DFT results

Calculations on a vacancy of Se next to a vacancy of Zn in zinc-blende ZnSe (space group F-43m) with HSE06 (remark: the host may rearrange around v_Se–v_Zn(+2)) yield a trap level E<sub>t</sub> − E<sub>v</sub> (+2/+1) of 0.07 eV and a trap depth E<sub>c</sub> − E<sub>t</sub> (+2/+1) of 2.35 eV.
With HSE06, we obtain for the V<sub>H</sub> defect in K<sub>2</sub>MgH<sub>4</sub> (space group I4/mmm) (4e site (0, 0, 0.15)) a trap level E<sub>t</sub> − E<sub>v</sub> (+1/0) of 2.77 eV, a trap depth E<sub>c</sub> − E<sub>t</sub> (+1/0) of 1.74 eV, a trap level E<sub>t</sub> − E<sub>v</sub> (0/−1) of 4.09 eV and a trap depth E<sub>c</sub> − E<sub>t</sub> (0/−1) of 0.42 eV.
With r²SCAN+rVV10 with HSE06 band edges, we obtain for C on As's site in CdIn2GeAs4 (space group I-42m) a trap level E<sub>t</sub> − E<sub>v</sub> (0/−1) of 0.02 eV and a trap depth E<sub>c</sub> − E<sub>t</sub> (0/−1) of 0.45 eV.
Calculations on the V<sub>Se</sub> defect in diarsenic triselenide (As<sub>2</sub>Se<sub>3</sub>) (space group Pnma) (Wyck. 4c, x/a = 0.21, y/b = 0.25, z/c = 0.31) with HSE06 (remark: further charges may be stable; The perfect crystal gains by a distortion that a defect or a carrier set off in another calculation, so it is probably unstable at 0 K, and these numbers are for the undistorted form; From another starting structure this defect rearranged the whole cell, so a lower form exists, its energies are upper limits, and its levels may be wrong) yield a trap level E<sub>t</sub> − E<sub>v</sub> (+2/0) of 0.95 eV and a trap depth E<sub>c</sub> − E<sub>t</sub> (+2/0) of 0.33 eV.
Calculations on the Ge<sub>P</sub> defect in pseudocubic Si<sub>3</sub>P<sub>4</sub> (space group P-43m) with HSE06 yield a trap level E<sub>t</sub> − E<sub>v</sub> (+1/0) of 0.49 eV and a trap depth E<sub>c</sub> − E<sub>t</sub> (+1/0) of 0.53 eV.
With DD-RSH-CAM, we obtain for the H<sub>i</sub> defect in LiNbO3-type zinc metagermanate a trap level E<sub>t</sub> − E<sub>v</sub> (+1/0) of 4.95 eV and a trap depth E<sub>c</sub> − E<sub>t</sub> (+1/0) of 0.01 eV.
Calculations on the V<sub>Si</sub> defect in chalcopyrite BeSiAs<sub>2</sub> with HSE06 (remark: further charges may be stable) yield a trap level E<sub>t</sub> − E<sub>v</sub> (−2/−3) of 1.65 eV and a trap depth E<sub>c</sub> − E<sub>t</sub> (−2/−3) of 0.01 eV.
Calculations on the As<sub>i</sub> defect in K<sub>2</sub>LiInAs<sub>2</sub> (space group Cmce) with r²SCAN+rVV10 with HSE06 band edges yield a trap level E<sub>t</sub> − E<sub>v</sub> (+1/0) of 0.57 eV, a trap depth E<sub>c</sub> − E<sub>t</sub> (+1/0) of 0.84 eV, a trap level E<sub>t</sub> − E<sub>v</sub> (0/−1) of 0.83 eV and a trap depth E<sub>c</sub> − E<sub>t</sub> (0/−1) of 0.59 eV.
With r²SCAN with HSE06 band edges, we obtain for F on O's site in Sb2O3 (space group Pccn) (site 4c at 0.25 0.25 0.52) a trap level E<sub>t</sub> − E<sub>v</sub> (+1/−1) of 2.55 eV and a trap depth E<sub>c</sub> − E<sub>t</sub> (+1/−1) of 0.65 eV.
With HSE06, we obtain for the W<sub>i</sub> defect in WMoO<sub>6</sub> (space group Amm2) a trap level E<sub>t</sub> − E<sub>v</sub> (+6/+5) of 1.90 eV and a trap depth E<sub>c</sub> − E<sub>t</sub> (+6/+5) of 0.83 eV.
Calculations on the Mg<sub>Al</sub> defect in zinc aluminum telluride (ZnAl<sub>2</sub>Te<sub>4</sub>) (space group I-4) (site multiplicity 2, Wyckoff letter b, coordinates 0, 0, 0.5) with r²SCAN+rVV10 with HSE06 band edges yield a trap level E<sub>t</sub> − E<sub>v</sub> (0/−1) of 0.09 eV and a trap depth E<sub>c</sub> − E<sub>t</sub> (0/−1) of 2.35 eV.
With r²SCAN+rVV10 with HSE06 band edges, we obtain for the N<sub>Se</sub> defect in Zn<sub>2</sub>TeSe (space group P3m1) a trap level E<sub>t</sub> − E<sub>v</sub> (0/−1) of 0.08 eV and a trap depth E<sub>c</sub> − E<sub>t</sub> (0/−1) of 1.42 eV.
Calculations on the Pb<sub>Bi</sub> defect in bismuthinite (bismuth sulphide) (Wyck. 4c, x/a = 0.01, y/b = 0.25, z/c = 0.17) with DD-RSH-CAM (remark: further charges may be stable) yield a trap level E<sub>t</sub> − E<sub>v</sub> (+3/+1) of 0.39 eV, a trap depth E<sub>c</sub> − E<sub>t</sub> (+3/+1) of 1.54 eV, a trap level E<sub>t</sub> − E<sub>v</sub> (+1/−1) of 0.83 eV and a trap depth E<sub>c</sub> − E<sub>t</sub> (+1/−1) of 1.10 eV.
Calculations on the V<sub>O</sub> defect in LaY<sub>7</sub>O<sub>12</sub> (space group C2/c) (Wyckoff position 8f (0.13, 0.36, 0.03)) with r²SCAN with HSE06 band edges yield a trap level E<sub>t</sub> − E<sub>v</sub> (+2/+1) of 3.03 eV, a trap depth E<sub>c</sub> − E<sub>t</sub> (+2/+1) of 2.54 eV, a trap level E<sub>t</sub> − E<sub>v</sub> (+1/0) of 4.13 eV, a trap depth E<sub>c</sub> − E<sub>t</sub> (+1/0) of 1.44 eV, a trap level E<sub>t</sub> − E<sub>v</sub> (0/−1) of 5.10 eV and a trap depth E<sub>c</sub> − E<sub>t</sub> (0/−1) of 0.47 eV.
With r²SCAN with HSE06 band edges, we obtain for interstitial O in yavapaiite-type BaGe(PO4)2 (space group C2/m) (remark: further charges may be stable) a trap level E<sub>t</sub> − E<sub>v</sub> (+1/0) of 1.47 eV, a trap depth E<sub>c</sub> − E<sub>t</sub> (+1/0) of 5.07 eV, a trap level E<sub>t</sub> − E<sub>v</sub> (0/−2) of 3.37 eV and a trap depth E<sub>c</sub> − E<sub>t</sub> (0/−2) of 3.17 eV.
Calculations on the (S<sub>N</sub>–O<sub>N</sub>) defect complex in aluminium nitride (AlN) with HSE06 yield a trap level E<sub>t</sub> − E<sub>v</sub> (+2/0) of 4.30 eV and a trap depth E<sub>c</sub> − E<sub>t</sub> (+2/0) of 1.30 eV.
Calculations on the Si<sub>Mg</sub> defect in Ba<sub>4</sub>MgSi<sub>2</sub>N<sub>6</sub> (space group Fddd) with HSE06 (remark: further charges may be stable) yield a trap level E<sub>t</sub> − E<sub>v</sub> (+2/0) of 1.68 eV and a trap depth E<sub>c</sub> − E<sub>t</sub> (+2/0) of 0.87 eV.
Calculations on In on Ga's site next to S on O's site in β-Ga2O3 (space group C2/m) with PBE0 yield a trap level E<sub>t</sub> − E<sub>v</sub> (+2/0) of 1.97 eV.
With r²SCAN with HSE06 band edges, we obtain for the N<sub>O</sub> defect in Bi<sub>2</sub>S<sub>6</sub>O<sub>21</sub> (space group P-1) (2i position, fractional coordinates 0.26, 0.72, 0.44) a trap level E<sub>t</sub> − E<sub>v</sub> (+1/0) of 0.76 eV, a trap depth E<sub>c</sub> − E<sub>t</sub> (+1/0) of 5.19 eV, a trap level E<sub>t</sub> − E<sub>v</sub> (0/−1) of 2.08 eV and a trap depth E<sub>c</sub> − E<sub>t</sub> (0/−1) of 3.88 eV.
With r²SCAN with HSE06 band edges, we obtain for the O<sub>i</sub> defect in Mg<sub>2</sub>OSe (space group Pmmn) (remark: further charges may be stable) a trap level E<sub>t</sub> − E<sub>v</sub> (0/−2) of 2.30 eV and a trap depth E<sub>c</sub> − E<sub>t</sub> (0/−2) of 1.27 eV.
Calculations on the V<sub>O</sub> defect in calcium zinc oxysulfide (CaZnOS) (space group P6<sub>3</sub>mc) with DD-RSH-CAM (remark: further charges may be stable) yield a trap level E<sub>t</sub> − E<sub>v</sub> (+2/+1) of 2.11 eV, a trap depth E<sub>c</sub> − E<sub>t</sub> (+2/+1) of 2.86 eV, a trap level E<sub>t</sub> − E<sub>v</sub> (+1/0) of 2.56 eV and a trap depth E<sub>c</sub> − E<sub>t</sub> (+1/0) of 2.41 eV.
Calculations on the F<sub>O</sub> defect in Ag<sub>5</sub>(PO<sub>4</sub>)Se (space group P4/nmm) with HSE06 yield a trap level E<sub>t</sub> − E<sub>v</sub> (+1/0) of 1.33 eV and a trap depth E<sub>c</sub> − E<sub>t</sub> (+1/0) of 0.02 eV.
With DD-RSH-CAM, we obtain for the N<sub>Se</sub> defect in TlLaGeSe<sub>4</sub> (space group Pbca) (Wyck. 8c, x/a = 0.09, y/b = 0.66, z/c = 0.7) (remark: further charges may be stable) a trap level E<sub>t</sub> − E<sub>v</sub> (+1/−1) of 0.44 eV and a trap depth E<sub>c</sub> − E<sub>t</sub> (+1/−1) of 1.77 eV.
With r²SCAN with HSE06 band edges, we obtain for the Zr<sub>Y</sub> defect in yttrium molybdate (Y<sub>2</sub>Mo<sub>3</sub>O<sub>12</sub>) (space group P-42<sub>1</sub>m) (remark: further charges may be stable) a trap level E<sub>t</sub> − E<sub>v</sub> (+1/0) of 3.78 eV and a trap depth E<sub>c</sub> − E<sub>t</sub> (+1/0) of 1.24 eV.
With r²SCAN with HSE06 band edges, we obtain for the N<sub>i</sub> defect in Mg<sub>2</sub>PN<sub>3</sub> (space group Cmc2<sub>1</sub>) a trap level E<sub>t</sub> − E<sub>v</sub> (0/−1) of 2.12 eV, a trap depth E<sub>c</sub> − E<sub>t</sub> (0/−1) of 2.94 eV, a trap level E<sub>t</sub> − E<sub>v</sub> (−1/−3) of 4.42 eV and a trap depth E<sub>c</sub> − E<sub>t</sub> (−1/−3) of 0.64 eV.
Calculations on the Mg<sub>Cu</sub> defect in BaCuScS<sub>3</sub> (space group Cmcm) with HSE06 yield a trap level E<sub>t</sub> − E<sub>v</sub> (+1/0) of 1.74 eV and a trap depth E<sub>c</sub> − E<sub>t</sub> (+1/0) of 0.03 eV.
With r²SCAN+rVV10 with HSE06 band edges, we obtain for I on Te's site in Ca5MgTe6 (space group C2/m) (site 4i at 0.26 0 0.74) a trap level E<sub>t</sub> − E<sub>v</sub> (+1/0) of 2.35 eV and a trap depth E<sub>c</sub> − E<sub>t</sub> (+1/0) of 0.03 eV.
Calculations on the (V<sub>N</sub>–B<sub>N</sub>) defect complex in hexagonal boron nitride with r2SCAN (remark: B_N–v_N(-1) has rearranged away from the named sites; B_N–v_N(-2) has rearranged away from the named sites) yield a trap level E<sub>t</sub> − E<sub>v</sub> (−1/−2) of 4.51 eV.
Calculations on interstitial H in Mg3WO6 (space group R-3) with HSE06 yield a trap level E<sub>t</sub> − E<sub>v</sub> (+1/0) of 4.07 eV, a trap depth E<sub>c</sub> − E<sub>t</sub> (+1/0) of 0.74 eV, a trap level E<sub>t</sub> − E<sub>v</sub> (0/−1) of 4.30 eV and a trap depth E<sub>c</sub> − E<sub>t</sub> (0/−1) of 0.51 eV.
Calculations on the Si<sub>N</sub> defect in orthorhombic magnesium silicon nitride (4a site at (0.11, 0.16, 0.42)) with DD-RSH-CAM (remark: further charges may be stable) yield a trap level E<sub>t</sub> − E<sub>v</sub> (0/−1) of 3.49 eV and a trap depth E<sub>c</sub> − E<sub>t</sub> (0/−1) of 2.96 eV.
Calculations on the V<sub>Ba</sub> defect in 9R perovskite barium metasilicate (Wyck. 6c, x/a = 0, y/b = 0, z/c = 0.21) with r²SCAN with HSE06 band edges yield a trap level E<sub>t</sub> − E<sub>v</sub> (−1/−2) of 1.26 eV and a trap depth E<sub>c</sub> − E<sub>t</sub> (−1/−2) of 4.05 eV.
Calculations on the Na<sub>Mg</sub> defect in Na<sub>4</sub>MgTeO<sub>6</sub> (space group C2) with HSE06 (remark: further charges may be stable) yield a trap level E<sub>t</sub> − E<sub>v</sub> (0/−1) of 1.04 eV and a trap depth E<sub>c</sub> − E<sub>t</sub> (0/−1) of 3.57 eV.